Computed values

1. CuAlS$_2$ (101) [I$\bar{4}$2d] on a BaSnO$_3$ (110) [Pm$\bar{3}$m] substrate, fit 2: r2SCAN+rVV10 interfacial work of separation 1.63 J/m², minimum atom–atom distance between film and substrate 1.76 Å, interface dipole 1.46 eV